Computed values

Li2CuCl3 (space group Imm2) | DFT-r2SCAN | avg. Bader charge (Li): 0.90 e | avg. Bader charge (Cu): 0.64 e | avg. Bader charge (Cl): -0.81 e
TiTaSi2 (space group P2/m) | DFT-PBEsol | DOS within ~0.2 eV of E$_F$: 0.728 states/eV per atom | mean magnitude of the group velocity on the Fermi surface: 4.437 10⁵ m/s | G$_H$: 42.22 GPa | VRH Young's modulus: 116.9 GPa | Poisson's ratio from the Hill-averaged bulk and shear moduli: 0.384 | speed of sound (longitudinal, polycrystalline): 5.344 km/s
orthorhombic Au2 Rh2 Y5 (space group Cmce, No. 64) | DFT-r2SCAN | absorption cross section per unit volume of a small sphere in water from 400 to 700 nm: 18 μm²/μm³ | absorption cross section per unit volume of a small sphere in water from 700 to 1350 nm: 5.3 μm²/μm³
monoclinic O5 Si1 Sr1 Ti1 (space group C2/c, No. 15), oxygen-site vacancy, site 8f at 0.19 0.43 0.9 | r2SCAN with HSE06 band edges (remark: further charges may be stable) | number of unpaired electrons (q = +2): 0.00 | number of unpaired electrons (q = +1): 1
γ′-Fe$_3$PtN | DFT-r2SCAN | unscreened free-carrier plasma energy ħω_p: 3.98 eV | lowest volume plasmon energy E$_p$: 9.62 eV | percentage of solar radiation absorbed by an opaque slab: 46 % | daylight transmission at 10 nm thickness: 24 % | mean imaginary dielectric constant ε₂ due to interband transitions at wavelengths of 800 to 2500 nm: 29
orthorhombic V5 Zn1 (space group Cmmm, No. 65) | DFT-r2SCAN | resistivity × MFP, worst axis: 20.7 ×10⁻¹⁶ Ω m²
monoclinic Ac2 K3 Pu1 S6 (space group C2/m, No. 12) | r2SCAN+rVV10 shifted to the HSE06 gap | threshold energy for direct absorption of 1 per micrometer: 3.11 eV | calculated E$_{onset}$ − E$_g$: 0.27 eV | threshold energy for direct absorption of 10 per micrometer: 4.66 eV | direct absorption coefficient at 589 nm: 0.00 per μm | ideal solar cell efficiency for a 0.5 μm thick absorber with direct absorption only: 1.5 %
tetragonal Al1 Ca1 F1 Ge1 (space group P4/nmm, No. 129), at 600 K | DFT-r2SCAN | κ$_L$: 2.6 W/(m K) | monoisotopic lattice thermal conductivity: 2.6 W/(m K) | lattice contribution to the thermal conductivity with 100 nm grains: 2.3 W/(m K) | phononic thermal diffusivity: 1.2 mm²/s | isochoric heat capacity Cv: 2.25 MJ/(m³ K) | anharmonic linewidth/frequency (heat-capacity-weighted, %): 4.4
Hf2Mn3Ni (space group R-3m) | DFT-r2SCAN | largest site-resolved magnetic moment: 3.13 μ_B | spontaneous magnetization: 0.97 T | Fermi-level spin polarization magnitude: 8 % | energy of the lowest non-ferromagnetic order relative to the ferromagnetic state: 14 meV per magnetic atom
Mg3RhSn (space group Cmcm), gap: HSE06 | an index that was given by hand (remark: with an index that was given by hand) | reticle-induced offset in best focus between two pitches: 16.8 nm | film thickness required to reach an optical density of 3 at 193 nm: 67 nm | dense-line contrast of the mask: 94.0 % | film refractive index at 193 nm: 0.75 | 193 nm k value of the film: 1.72
tetragonal Cr1 Fe2 Pt9 (space group P4/mmm, No. 123) | r2SCAN with spin–orbit coupling | magnetocrystalline anisotropy K: 3.19 MJ/m³ | magnetocrystalline anisotropy energy: 1.2 meV per magnetic atom
hexagonal Rh1 Sn1 Tb1 (space group P-62m, No. 189) | DFT-r2SCAN | electrical resistivity along the a axis at room temperature: 85 micro-ohm cm | electrical resistivity along the c axis at room temperature: 49 micro-ohm cm